formula, space group, theory, remark, result
Na4ScRh3O8, R-3m, r2SCAN meta-GGA, -, "unit cell volume (hexagonal axes, Z = 3) 523.7 Å³"
PdCuAl₂, "P4/mmm, tetragonal", r2SCAN meta-GGA, -, cell volume V 54.41 Å³; number of atoms in the cell 4
AgHg₂, "I4/mcm, tetragonal", DFT (PBEsol), -, volume of the conventional unit cell 254.5 Å³; number of formula units Z 4; volume per atom 21.21 Å³
Li2RuCdSn, R3m, r²SCAN+rVV10, -, "cell volume (hexagonal axes, Z = 3) 249.7 Å³"
Sr₆ZnIn, "Cmmm, orthorhombic", DFT-LDA, -, unit-cell volume 597.0 Å³; number of formula units Z 2
CsNaSbCl₆, "P312, trigonal", r²SCAN+rVV10, -, unit cell volume 311.2 Å³; number of formula units Z 1
Au2Ag6Bi, Immm, r2SCAN meta-GGA, -, unit cell volume (18 atoms) 338.5 Å³
KH, Cmcm, r2SCAN meta-GGA, -, unit-cell volume 167.8 Å³; number of atoms in the cell 8
bismuth(III) fluoride, "Cmcm, orthorhombic", r²SCAN+D3(BJ), doubtful: two programs disagree under rVV10, unit cell volume (Z = 4) 214.7 Å³
Hf3TiC2As2, P3m1, r2SCAN meta-GGA, -, unit cell volume 121.8 Å³; number of atoms in the cell 8; volume per atom 15.23 Å³
NaAu₄Sb₂, "R-3m, rhombohedral", DFT (PBE), -, "unit cell volume (hexagonal axes, 21 atoms) 491.9 Å³"
Pb₂Si₂GeC₃, "Amm2, orthorhombic", r2SCAN meta-GGA, -, unit cell volume 271.9 Å³; number of formula units Z 2
Zr2AgNi, P4/mmm, EAM (force field), doubtful: it relaxed to a cell whose proportions differ from the given one's by over 8%, cell volume V (Z = 1) 72.64 Å³
fluorite-type titanium(II) hydride, -, DFT-LDA, -, cell volume V 82.04 Å³; number of atoms in the cell 12; volume per atom 6.836 Å³
(CH₄)₈(CS₂), "C2, monoclinic", r²SCAN+rVV10, -, unit cell volume 848.8 Å³; number of atoms in the cell 86; volume per atom 9.870 Å³
C₂₀H₁₃Br₂P, "P-1, triclinic", r²SCAN+rVV10, -, volume of the unit cell 822.2 Å³; number of atoms in the cell 72
Ga3PAs2, Cm, DFT (PBEsol), -, conventional cell volume (Z = 2) 261.4 Å³; volume per atom 21.78 Å³
Sm₂Ni₂In, "Cmmm, orthorhombic", r2SCAN meta-GGA, -, cell volume 212.4 Å³; number of atoms in the cell 10; volume per atom 21.24 Å³
PbRuTeO₆, "P312, trigonal", SOGGA, -, volume of the unit cell (Z = 1) 126.4 Å³; volume per atom 14.05 Å³
NbVPt₂, "P4/mmm, tetragonal", PET-OMat-S (machine-learned potential), -, cell volume V (Z = 1) 61.67 Å³
CoAl₂, "Fd-3m, cubic", r2SCAN meta-GGA, -, unit cell volume (Z = 32) 1252 Å³; volume per atom 13.04 Å³
MgZrN₂, "P6₃/mmc, hexagonal", r2SCAN meta-GGA, -, unit-cell volume 90.80 Å³; number of formula units Z 2
calcium magnesium dioxide, "R-3m, rhombohedral", r2SCAN meta-GGA, -, cell volume V (hexagonal axes) 137.8 Å³; number of formula units Z 3
Mg2PbSiP4, I-4, r²SCAN+D3(BJ), -, volume of the unit cell 369.9 Å³; number of atoms in the cell 16